crystal; space group; theory; surface band gap as a percentage of the bulk gap at the semi-local level [%]
SrAl2Te4; I422; derived from a search for surface states (r2SCAN+rVV10); 100